DFT results

crystal	space group	functional	result
rock-salt AgBr	Fm-3m	HSEsol	unit cell volume 186.2 Å³; number of formula units Z 4
hexagonal CSi	No. 194	PBEsol	unit cell volume 33.42 Å³; number of formula units Z 2
tetragonal Sb2V	No. 140	MACE-MPA-0 (machine-learned potential)	unit cell volume (Z = 4) 243.4 Å³; volume per atom 20.29 Å³
Al3TeS2	Cm	r²SCAN	unit cell volume 628.8 Å³; number of formula units Z 4